Ba2MnGaSe5 (space group Cmc21) / r²SCAN+rVV10 / mean atomic volume: 27.4 Å³ per atom
La3VO6 (space group Cmc21) / Boltzmann equation in r²SCAN+U / wave-like tunneling fraction of the lattice thermal conductivity at 300 K from the Boltzmann transport equation with r2SCAN+U: 15.45 % / mode-averaged phonon linewidth normalized by frequency at 300 K in r2SCAN with a Hubbard U correction: 2.9 %
Zr2V3Ir (space group P63/mmc) / r2SCAN meta-GGA / bulk elastic modulus: 186 GPa
LaAlGe (space group I41md) / r2SCAN meta-GGA / net magnetization: 0.00 μ_B/atom
VCrGa (space group P3m1) / r²SCAN + SOC / orbital contribution to the V magnetic moment with spins oriented along the c axis: -0.017 μ_B / m_L(V) with spins along the a direction: -0.015 μ_B
La6P2Se3S (space group C2) / r2SCAN meta-GGA / minimum optical phonon frequency ω_min at the Γ point (imaginary modes negative): 81.99 cm-1
I4/mmm SnF4(001) on P42/nmc HfO2(001) / r²SCAN+rVV10 / W_sep: 1.17 J/m2 / shortest interatomic distance across the interface: 2.02 Å / interface dipole: 1.82 eV
Sr4Cu2Al3 (space group C2/m) / r2SCAN meta-GGA / reflectance at 450 nm: 47 % / reflectance at 550 nm: 55 % / reflectance at 633 nm: 61 % / reflectance at 650 nm: 62 %
CsKSnSeS2 (space group C2/m) / r²SCAN+rVV10 / formation energy from the elements: -1.12 eV/atom
Li6O(PO4)Cl (space group F-43m), holes / HSE06 + SOC (remark: The holes are so heavy that they may hop rather than move in bands, which the calculation assumes) / thermopower at 300 K for a doping level of 1e+18 cm⁻³: 844 uV/K / thermopower at 300 K for a doping level of 1e+19 cm⁻³: 646 uV/K / thermopower at 300 K for a doping level of 1e+20 cm⁻³: 448 uV/K / thermopower at 300 K for a doping level of 1e+21 cm⁻³: 252 uV/K
magnesium aluminate spinel, -1.2% uniaxial strain along [111] / rigid-ion Morse (force field) / total energy per atom referenced to zero strain: 1.283 meV atom⁻¹ / uniaxial stress (+ tensile, − compressive): -3.636 GPa